First-principles data

With DFT-r2SCAN, we obtain for Mg3Si2 (P43212, no. 96) a PDOS(E_F) of silicon 3p orbitals per eV per atom of Si of 0.30.
With DFT-r2SCAN, we obtain for Ca2MgScS4 (P2/m) a PDOS(E_F) of calcium 3d orbitals per eV per atom of Ca of 0.28, a PDOS(E_F) of scandium 3d orbitals per eV per atom of Sc of 1.41 and a PDOS(E_F) of sulfur 3p orbitals per eV per atom of S of 0.033.
With DFT-r2SCAN, we obtain for HfZr2Pd4As4 (Pm, no. 6) a PDOS(E_F) of hafnium 5d orbitals per eV per atom of Hf of 0.19, a PDOS(E_F) of zirconium 4d orbitals per eV per atom of Zr of 0.18, a PDOS(E_F) of palladium 4d orbitals per eV per atom of Pd of 0.062, a PDOS(E_F) of arsenic 4s orbitals per eV per atom of As of 0.004 and a PDOS(E_F) of arsenic 4p orbitals per eV per atom of As of 0.059.
With DFT-r2SCAN, we obtain for SrYIn2 (P4/mmm, no. 123) a PDOS(E_F) of yttrium 4d orbitals per eV per atom of Y of 0.88, a PDOS(E_F) of strontium 4d orbitals per eV per atom of Sr of 0.37, a PDOS(E_F) of indium 5s orbitals per eV per atom of In of 0.045 and a PDOS(E_F) of indium 5p orbitals per eV per atom of In of 0.38.
With DFT-r2SCAN, we obtain for MnFeRu2 (P4/mmm, no. 123) a PDOS(E_F) of manganese 3d orbitals per eV per atom of Mn of 0.42, a PDOS(E_F) of iron 3d orbitals per eV per atom of Fe of 0.46 and a PDOS(E_F) of ruthenium 4d orbitals per eV per atom of Ru of 0.77.
With DFT-r2SCAN, we obtain for Mg3MnAu4 (P4/mmm) a PDOS(E_F) of manganese 3d orbitals per eV per atom of Mn of 0.36 and a PDOS(E_F) of gold 5d orbitals per eV per atom of Au of 0.052.
With DFT-r2SCAN, we obtain for CaPt3As (P4/nmm, no. 129) a PDOS(E_F) of calcium 3d orbitals per eV per atom of Ca of 0.14, a PDOS(E_F) of platinum 5d orbitals per eV per atom of Pt of 0.56, a PDOS(E_F) of arsenic 4s orbitals per eV per atom of As of 0.021 and a PDOS(E_F) of arsenic 4p orbitals per eV per atom of As of 0.56.
Calculations on SrEuAg2Sb2 (P-3m1, no. 164) with r²SCAN+rVV10 yield a PDOS(E_F) of strontium 4d orbitals per eV per atom of Sr of 0.060, a PDOS(E_F) of europium 5d orbitals per eV per atom of Eu of 0.17, a PDOS(E_F) of europium 4f orbitals per eV per atom of Eu of 0.16, a PDOS(E_F) of silver 4d orbitals per eV per atom of Ag of 0.012, a PDOS(E_F) of antimony 5s orbitals per eV per atom of Sb of 0.004 and a PDOS(E_F) of antimony 5p orbitals per eV per atom of Sb of 0.044.
Calculations on Sc4Mg5Zr (P4/mmm, no. 123) with DFT-r2SCAN yield a PDOS(E_F) of scandium 3d orbitals per eV per atom of Sc of 1.46 and a PDOS(E_F) of zirconium 4d orbitals per eV per atom of Zr of 1.39.
With DFT-r2SCAN, we obtain for Y12Co6Pd (Im-3, no. 204) a PDOS(E_F) of yttrium 4d orbitals per eV per atom of Y of 0.76, a PDOS(E_F) of cobalt 3d orbitals per eV per atom of Co of 0.54 and a PDOS(E_F) of palladium 4d orbitals per eV per atom of Pd of 0.074.
With r²SCAN+rVV10, we obtain for Y2NiSb4 (P-4m2, no. 115) a PDOS(E_F) of yttrium 4d orbitals per eV per atom of Y of 0.39, a PDOS(E_F) of nickel 3d orbitals per eV per atom of Ni of 0.57, a PDOS(E_F) of antimony 5s orbitals per eV per atom of Sb of 0.022 and a PDOS(E_F) of antimony 5p orbitals per eV per atom of Sb of 0.33.
Calculations on AcAg2Zn3 (P6/mmm, no. 191) with DFT-r2SCAN yield a PDOS(E_F) of actinium 6d orbitals per eV per atom of Ac of 1.21, a PDOS(E_F) of actinium 5f orbitals per eV per atom of Ac of 0.20, a PDOS(E_F) of silver 4d orbitals per eV per atom of Ag of 0.051 and a PDOS(E_F) of zinc 3d orbitals per eV per atom of Zn of 0.008.
Calculations on Pd8AlSb2 (Immm, no. 71) with DFT-r2SCAN yield a PDOS(E_F) of palladium 4d orbitals per eV per atom of Pd of 0.21, a PDOS(E_F) of aluminum 3p orbitals per eV per atom of Al of 0.29, a PDOS(E_F) of antimony 5s orbitals per eV per atom of Sb of 0.058 and a PDOS(E_F) of antimony 5p orbitals per eV per atom of Sb of 0.39.
Calculations on Ba4LaIn5 (P4/mmm, no. 123) with DFT-r2SCAN yield a PDOS(E_F) of barium 5d orbitals per eV per atom of Ba of 0.41, a PDOS(E_F) of lanthanum 5d orbitals per eV per atom of La of 0.68, a PDOS(E_F) of lanthanum 4f orbitals per eV per atom of La of 0.087, a PDOS(E_F) of indium 5s orbitals per eV per atom of In of 0.046 and a PDOS(E_F) of indium 5p orbitals per eV per atom of In of 0.55.
Calculations on Ba3Zn8In3 (Immm, no. 71) with DFT-r2SCAN yield a PDOS(E_F) of barium 5d orbitals per eV per atom of Ba of 0.98, a PDOS(E_F) of zinc 3d orbitals per eV per atom of Zn of 0.007, a PDOS(E_F) of indium 5s orbitals per eV per atom of In of 0.080 and a PDOS(E_F) of indium 5p orbitals per eV per atom of In of 0.61.
Calculations on SrPdAuAl2 (P4/nmm, no. 129) with DFT-r2SCAN yield a PDOS(E_F) of strontium 4d orbitals per eV per atom of Sr of 0.43, a PDOS(E_F) of palladium 4d orbitals per eV per atom of Pd of 0.19, a PDOS(E_F) of gold 5d orbitals per eV per atom of Au of 0.082 and a PDOS(E_F) of aluminum 3p orbitals per eV per atom of Al of 0.48.
Calculations on YCo2RhB2 (Cmmm, no. 65) with DFT-r2SCAN yield a PDOS(E_F) of yttrium 4d orbitals per eV per atom of Y of 0.25, a PDOS(E_F) of cobalt 3d orbitals per eV per atom of Co of 0.29, a PDOS(E_F) of rhodium 4d orbitals per eV per atom of Rh of 0.31 and a PDOS(E_F) of boron 2p orbitals per eV per atom of B of 0.12.
With DFT-r2SCAN, we obtain for TiNb3C4 (Cmmm, no. 65) a PDOS(E_F) of titanium 3d orbitals per eV per atom of Ti of 0.45, a PDOS(E_F) of niobium 4d orbitals per eV per atom of Nb of 0.53 and a PDOS(E_F) of carbon 2p orbitals per eV per atom of C of 0.17.
With DFT-r2SCAN, we obtain for CaMg4Pd (Pmma) a PDOS(E_F) of calcium 3d orbitals per eV per atom of Ca of 0.71 and a PDOS(E_F) of palladium 4d orbitals per eV per atom of Pd of 0.096.
Calculations on Cr2IrB2 (Cmcm, no. 63) with DFT-r2SCAN yield a PDOS(E_F) of chromium 3d orbitals per eV per atom of Cr of 0.59, a PDOS(E_F) of iridium 5d orbitals per eV per atom of Ir of 0.48 and a PDOS(E_F) of boron 2p orbitals per eV per atom of B of 0.073.
Calculations on MgZrIrPt (I-4m2, no. 119) with DFT-r2SCAN yield a PDOS(E_F) of zirconium 4d orbitals per eV per atom of Zr of 0.38, a PDOS(E_F) of iridium 5d orbitals per eV per atom of Ir of 0.17 and a PDOS(E_F) of platinum 5d orbitals per eV per atom of Pt of 0.12.
With DFT-r2SCAN, we obtain for PdIn6 (P4/mmm, no. 123) a PDOS(E_F) of palladium 4d orbitals per eV per atom of Pd of 0.22, a PDOS(E_F) of indium 5s orbitals per eV per atom of In of 0.11 and a PDOS(E_F) of indium 5p orbitals per eV per atom of In of 0.35.
With DFT-r2SCAN, we obtain for Rh2CuIn (P4/mmm, no. 123) a PDOS(E_F) of rhodium 4d orbitals per eV per atom of Rh of 1.16, a PDOS(E_F) of copper 3d orbitals per eV per atom of Cu of 0.58, a PDOS(E_F) of indium 5s orbitals per eV per atom of In of 0.017 and a PDOS(E_F) of indium 5p orbitals per eV per atom of In of 0.15.
Calculations on Mg3Au2Bi (P4/mmm) with DFT-r2SCAN yield a PDOS(E_F) of gold 5d orbitals per eV per atom of Au of 0.040, a PDOS(E_F) of bismuth 6s orbitals per eV per atom of Bi of 0.033 and a PDOS(E_F) of bismuth 6p orbitals per eV per atom of Bi of 0.47.